Computed values

Formula & Symmetry & Case & Theory & Binding energy of one added O atom [eV] & Volume that one added O atom takes up [Å³] & Change of the cell's net moment with one O atom added [μB] \\
\hline
WNiIr & P21/m & interstitial O & r²SCAN & -0.37 & 9.8 & 0.00 \\